Simulation summary

formula & symmetry & system & functional & DOS near EF (about ±0.2 eV) [states/eV per atom] & Fermi-surface average of vF [10⁵ m/s] \\
\hline
cubic AlZnMgCa & F-43m, no. 216 & at a pressure of 4.5 GPa & OFR2 & 0.277 & 9.622 \\